First-principles data

crystal & symmetry & system & method & remark & workfunction [eV] \\
\hline
TiIrPdCu (110) surface & F-43m & slab thickness = 8.5 Å & DFT-PBEsol & doubtful: the cells may differ in a second way, such as a distortion that only some of them made, so their differences needn't come from the stated change & 4.63 \\